| crystal | space group | method | vibrational free energy (50 K) [meV/atom] | vibrational free energy (100 K) [meV/atom] | vibrational free energy (200 K) [meV/atom] | vibrational free energy (298 K) [meV/atom] | vibrational free energy (600 K) [meV/atom] | vibrational free energy (1000 K) [meV/atom] |
|---|---|---|---|---|---|---|---|---|
| silicon(II) sulfide (SiS) | Cmc21, no. 36 | r2SCAN+rVV10 | 56 | 54 | 41 | 20 | -82 | -274 |
| LiSr2CoN2 | P42/mnm | r2SCAN | 50 | 48 | 34 | 12 | -95 | -295 |